According to r2SCAN+U+rVV10, monoclinic barium copper manganese bromide BaCu2MnBr8 (space group C2/m) has a ΔE_f of -1.06 eV/atom. At the r2SCAN level, rhombohedral Ti4CoBe3 intermetallic (space group R-3m) shows a magnetic moment of 0.00 Bohr magnetons per atom. At the r2SCAN with hybrid band edges level, a film of a-Sc0.9Sr0.1O1.45 on GaN (remark: a learned potential made the glass) shows a valence band offset (barrier for holes from GaN into Sc0.9Sr0.1O1.45) of 1.02 eV. According to r2SCAN, EuCu5Al7 (space group Imm2) has a Bader volume averaged over Eu sites of 18.1 Å^3, a Bader volume averaged over Cu sites of 17.3 Å^3 and a Bader volume averaged over Al sites of 12.6 Å^3. At the HSEsol level, perovskite KMgF3 (space group Pm-3m) (remark: the highest of several) shows a Γ-point LO phonon wavenumber of 572 cm-1. At the HSE06 level, Si on As's site in CaGa2As2 (space group P63/mmc) shows a charge-state transition level (0/-) referenced to the VBM of 0.00 eV and a charge-state transition level (0/-) under the CBM of 0.48 eV. At the r2SCAN level, Hf2ZrC2 (space group R-3m) shows a DOS at the Fermi level (SOC included) of 0.51 per eV per atom and an atomisation energy per atom including spin-orbit effects of 7.45 eV/atom. At the r2SCAN level, hexagonal strontium gallium oxide SrGa12O19 (space group P63mc) shows a m_e* in the ab plane of 0.28 m₀ and a c-axis electron effective mass of 0.30 m₀. At the r2SCAN level, rhombohedral KClF6 (space group R-3) shows an energy offset between the first and second valence bands of 1.49 eV. According to r2SCAN, Eu2PdZn (space group Pmc21) has a ⟨q_Bader⟩(Eu) of 1.12 e, a ⟨q_Bader⟩(Pd) of -1.48 e and a ⟨q_Bader⟩(Zn) of -0.77 e. According to r2SCAN, tetragonal zirconium copper germanide ZrCuGe2 (space group P4/nmm) has an energy below which phonons contribute half of the electrical resistivity at 77 K of 19 meV. At the r2SCAN+DMFT at 600 K with a fixed double counting, paramagnetic level, Mn9Co4Po3 (space group Cmmm) (double counting: fixed, kelvin: 600) shows a PM-state E_gap (DMFT) of 0.0 eV, a largest long-time local moment (z component, paramagnetic DMFT) of 4.17 μ_B and a largest equal-time local moment ⟨m_z²⟩^(1/2) from dynamical mean-field theory (DMFT) of 4.24 μ_B.